1. Cs₂Ag₂UTe₄ (cesium silver uranium telluride) [C2/m]: r2SCAN+rVV10 opposite-spin valence band edge below the VBM 0.17 eV, onset of opposite-spin states above the bottom of the conduction band 1.05 eV
2. Cs₄YNp₃S₈ (cesium yttrium neptunium sulfide) [R3̄m]: r2SCAN+rVV10 opposite-spin valence band edge below the VBM 2.18 eV, onset of opposite-spin states above the bottom of the conduction band 0.30 eV
3. Na9GdGe4S12 [C2]: r²SCAN opposite-spin valence band edge below the VBM 0.00 eV, onset of opposite-spin states above the bottom of the conduction band 0.06 eV
4. C11H8Cl2CuN2O [P-1]: r2SCAN+rVV10 opposite-spin valence band edge below the VBM 0.09 eV, onset of opposite-spin states above the bottom of the conduction band 0.19 eV
5. KEuMnH₆ (potassium europium manganese hydride) [F4̄3m]: r²SCAN opposite-spin valence band edge below the VBM 1.56 eV, onset of opposite-spin states above the bottom of the conduction band 0.54 eV
6. (NH4)2TiF5 [Pnma]: r2SCAN+U+rVV10 opposite-spin valence band edge below the VBM 4.52 eV, onset of opposite-spin states above the bottom of the conduction band 0.65 eV
7. Fe₇MnO₃₂P₈ [Pm]: r2SCAN+U opposite-spin valence band edge below the VBM 0.14 eV, onset of opposite-spin states above the bottom of the conduction band 0.67 eV
8. RbAc₂CoO₅ (rubidium actinium cobalt oxide) [P4/mbm]: r2SCAN+U opposite-spin valence band edge below the VBM 0.02 eV, onset of opposite-spin states above the bottom of the conduction band 0.05 eV
9. K₃Gd(C₂O₄)₃·3H₂O [P1̄]: r2SCAN+rVV10 opposite-spin valence band edge below the VBM 0.00 eV, onset of opposite-spin states above the bottom of the conduction band 0.01 eV
10. GdBiBr₆ (gadolinium bismuth bromide) [C2]: r2SCAN+rVV10 opposite-spin valence band edge below the VBM 0.03 eV, onset of opposite-spin states above the bottom of the conduction band 0.69 eV
11. YUF₆ (yttrium uranium fluoride) [Fm3̄m]: r2SCAN+U opposite-spin valence band edge below the VBM 6.08 eV, onset of opposite-spin states above the bottom of the conduction band 0.12 eV
12. RbAgAuBr₆ (rubidium silver gold bromide) [P1]: r2SCAN+rVV10 opposite-spin valence band edge below the VBM 0.40 eV, onset of opposite-spin states above the bottom of the conduction band 0.65 eV
13. Mn₃O₂₄P₆Sn₂V [R3]: r2SCAN+U opposite-spin valence band edge below the VBM 0.77 eV, onset of opposite-spin states above the bottom of the conduction band 0.85 eV
14. AgPdF₆ (silver palladium fluoride) [Cc]: r²SCAN opposite-spin valence band edge below the VBM 0.14 eV, onset of opposite-spin states above the bottom of the conduction band 1.24 eV
15. Al₂BCa₂FeO₁₆Si₄ [P1̄]: r2SCAN+U opposite-spin valence band edge below the VBM 0.00 eV, onset of opposite-spin states above the bottom of the conduction band 3.11 eV
16. Co₂O₁₆P₅ [P2/c]: r2SCAN+U opposite-spin valence band edge below the VBM 0.02 eV, onset of opposite-spin states above the bottom of the conduction band 2.42 eV